Computed values

RbErO2 (space group R-3m, No. 166), at 300 K; r2SCAN meta-GGA; phonon thermal conductivity (κ_ph): 8.9 W/(m K); lattice thermal conductivity κ_pure of isotopically pure material: 9.0 W/(m K); phonon thermal conductivity κ_ph in grains of size 100 nm: 6.6 W/(m K); lattice thermal diffusivity α_L: 4.1 mm²/s; isochoric volumetric heat capacity: 2.17 MJ/(m³ K); anharmonic phonon linewidth as a percentage of phonon frequency (weighted by heat capacity): 1.7
ordered Mg0.75Hg0.25Te (space group P-43m, No. 215), V(Te) defect; r²SCAN+rVV10 with HSE06 band edges (remark: further charges may be stable); trap level E_t − E_v (+2/0): 0.91 eV; trap depth E_c − E_t (+2/0): 1.07 eV
Pd3P on AlP(001); r2SCAN meta-GGA; interfacial energy: 0.66 J/m^2
RbK2OBr (space group P4/mmm, No. 123); r²SCAN+rVV10; Rb 4p orbital occupancy per atom: 6.0; centroid of the occupied Rb 4p PDOS (E_VBM = 0): -11.57 eV; K 3p orbital occupancy per atom: 6.0; centroid of the occupied K 3p PDOS (E_VBM = 0): -14.32 eV; O 2p orbital occupancy per atom: 5.4; centroid of the occupied O 2p PDOS (E_VBM = 0): -0.66 eV